Compound  Space group  Theory  1D RMS atomic displacement (Si, 0 K) [pm]  1D RMS atomic displacement (Si, 300 K) [pm]  1D RMS atomic displacement (Cu, 0 K) [pm]  1D RMS atomic displacement (Cu, 300 K) [pm]  1D RMS atomic displacement (Se, 0 K) [pm]  1D RMS atomic displacement (Se, 300 K) [pm]
Cu2CdSiTe2Se2  Fmm2  r²SCAN  4.9  9.7  5.4  13.6  4.3  10.6